Simulation summary

Formula, Space group, Functional, Result
SrCaAg2Bi2, "P3m1, no. 156", HSE06+D3, volume of the unit cell (6 atoms) 155.5 Å³
Sr2HgMoO6, P21/c, DFT (r2SCAN), unit cell volume (20 atoms) 284.2 Å³
Cu2CdGeSTe3, "Cm, no. 8", SevenNet-0 (machine-learned potential), cell volume (Z = 2) 432.8 Å³; volume per atom 27.05 Å³
PbGeO3, "R3c, no. 161", DFT-PBE, "unit-cell volume (hexagonal axes, Z = 6) 354.8 Å³"
HoMnO3, P63cm, revPBE, volume of the unit cell (30 atoms) 381.0 Å³; volume per atom 12.70 Å³
La2Co3Ru, "C2/m, no. 12", DFT (r2SCAN), volume of the conventional unit cell (12 atoms) 211.8 Å³
MgZnSeTe, "Pmm2, no. 25", PET-MAD-S 1.6 (machine-learned potential), cell volume V 110.5 Å³; number of formula units Z 1; volume per atom 27.61 Å³
IrPdNi2Si4, "Pm, no. 6", PET-OMat-S (machine-learned potential), unit cell volume 108.5 Å³; number of formula units Z 1
SrNb7O9, P4/mmm, DFT (r2SCAN), cell volume V 216.2 Å³; number of formula units Z 1
V2Al, "I4/mmm, no. 139", DFT (r2SCAN), volume of the conventional unit cell 84.72 Å³; number of atoms in the cell 6; volume per atom 14.12 Å³
CaInSnH, P3m1, DFT-PBEsol, volume of the conventional unit cell (4 atoms) 88.45 Å³; volume per atom 22.11 Å³
Nb2W2SSe7, P3m1, GFN1-xTB (tight binding), unit cell volume 216.0 Å³; number of formula units Z 1
Ta2Co2AlAs, "Fdd2, no. 43", MACE-MPA-0 (machine-learned potential), volume of the unit cell (48 atoms) 752.2 Å³
Gd2Rh3Ir, "R-3m, no. 166", DFT (r2SCAN), unit-cell volume (hexagonal axes) 320.6 Å³; number of atoms in the cell 18; volume per atom 17.81 Å³
IrSnS4, "P2/m, no. 10", rVV10, unit-cell volume (6 atoms) 121.2 Å³
RbLiCrO4, P63, DFT-PBE, unit cell volume (Z = 2) 242.1 Å³
YNi2B2C, "I4/mmm, no. 139", DFT-PBE, conventional cell volume 130.8 Å³; number of atoms in the cell 12
Li2RuSi, "R-3m, no. 166", DFT (r2SCAN), volume of the conventional unit cell (hexagonal axes) 313.0 Å³; number of formula units Z 6; volume per atom 13.04 Å³
Sr2PtBON, "P4/nmm, no. 129", r²SCAN+rVV10, cell volume V 187.1 Å³; number of formula units Z 2
SrIn2O4, "Fd-3m, no. 227", DFT-PBE, conventional cell volume (56 atoms) 877.0 Å³
Zr2InN MAX phase, -, r²SCAN+rVV10, unit cell volume 138.7 Å³; number of formula units Z 2; volume per atom 17.34 Å³
InB6As7, "R3, no. 146", DFT-PBEsol, "unit cell volume (hexagonal axes, Z = 3) 639.6 Å³"
BaEr2NiO5, "Immm, no. 71", PET-OMat-S (machine-learned potential), conventional cell volume (18 atoms) 247.0 Å³
CsCN, "Pmmn, no. 59", DFT-PBEsol, cell volume (Z = 2) 181.5 Å³
Ca2Pt2Ga, "C2/m, no. 12", BEEF-vdW, cell volume V 220.2 Å³; number of formula units Z 2; volume per atom 22.02 Å³
Ba2Ti4O7N, I4/mmm, DFT (r2SCAN), cell volume V (Z = 2) 355.9 Å³
Al2MoO6, P42/mnm, hybrid DFT (HSE06), unit cell volume 171.5 Å³; number of formula units Z 2
Cs2PtC2, P-3m1, DFT (LDA), unit cell volume (5 atoms) 134.4 Å³; volume per atom 26.87 Å³
CoAl7, "Pmmm, no. 47", DFT (LDA), conventional cell volume 113.7 Å³; number of formula units Z 1
ScGaAlN3, "Cmmm, no. 65", SevenNet-l3i5 (machine-learned potential), cell volume 241.8 Å³; number of formula units Z 4
Ga2AlAsBi2, P3m1, TM, unit cell volume (Z = 1) 170.9 Å³
Co2VIn, "Fm-3m, no. 225", DFT (r2SCAN), unit cell volume (16 atoms) 213.0 Å³